orthorhombic ReWMoTaSe8 in Pmm2; HSE06+D3(BJ); ΔE_mix vs. Pmm2 TaMo2ReSe8 and Pmm2 TaW2ReSe8: 4.013 meV per atom